Computed values

Q: What does DFT-r2SCAN give for Cr2CoPd9 (space group No. 123)?
A: The hull distance is 16 meV per atom, the crystal binding energy relative to isolated atoms is 4.15 eV atom⁻¹, the total density of states (TDOS) at EF is 1.23 per eV per atom, the bare Sommerfeld coefficient is 34.7 mJ/(mol K²) and the mass density is 10.63 g cm⁻³.